{"compound": "Al2AsSb", "space_group": "P-4m2", "system": "+1% biaxial strain in the (001) plane", "method": "PET-OMat-S (machine-learned potential)", "energy relative to the unstrained cell [meV/atom]": 1.469, "mean in-plane stress, positive in tension [GPa]": 0.866}